Calculated properties

compound & symmetry & functional & remark & result \\
\hline
SnVO2 & Pc & r2SCAN+U+rVV10 & - & cell volume (64 atoms) 946.6 Å³ \\
Sc2ZrAuN & P4/mmm & r2SCAN & - & volume of the unit cell (Z = 1) 85.00 Å³ \\
Sn3STe2 & I4/mmm & PBEsol & - & unit-cell volume 344.5 Å³; number of formula units Z 2; volume per atom 28.71 Å³ \\
SrIrRhS6 & P312 & PBEsol & - & volume of the conventional unit cell 177.8 Å³; number of formula units Z 1; volume per atom 19.75 Å³ \\
Ti3GaAl2 & P2/m & PBE & - & unit-cell volume (Z = 1) 96.25 Å³; volume per atom 16.04 Å³ \\
Mg3MnO4 & Pm-3m & HSE06 & - & volume of the unit cell 77.93 Å³; number of formula units Z 1 \\
Ta2VRu5 & Pbam & r2SCAN & - & conventional cell volume 233.4 Å³; number of atoms in the cell 16 \\
alpha-titanium & - & vdW-DF-C09 & - & unit cell volume 33.51 Å³; number of atoms in the cell 2; volume per atom 16.75 Å³ \\
InSb2AlN4 & P-4m2 & PBEsol & - & unit-cell volume 123.0 Å³; number of atoms in the cell 8; volume per atom 15.37 Å³ \\
chalcopyrite CuGaTe2 & I-42d & r2SCAN+rVV10 & - & conventional cell volume 430.6 Å³; number of formula units Z 4 \\
C2N4O4Te3 & C2/c & r2SCAN+D3(BJ) & - & unit-cell volume 913.3 Å³; number of atoms in the cell 52 \\
K3CrMo2O6 & C2/m & PBEsol & not the ground state & volume of the unit cell 285.7 Å³; number of formula units Z 2 \\
TlIn & R-3m & MACE-MPA-0 (machine-learned potential) & - & volume of the conventional unit cell (hexagonal axes, Z = 3) 175.9 Å³ \\
LaCoSn6 & P4/mmm & HSE06 & - & unit cell volume (Z = 1) 208.8 Å³ \\
Ca2AgIn7 & P-4m2 & r2SCAN & - & volume of the unit cell 267.4 Å³; number of atoms in the cell 10 \\
trimagnesium dibismuthide & Ia-3 & r2SCAN & - & unit cell volume (Z = 16) 2514 Å³; volume per atom 31.42 Å³ \\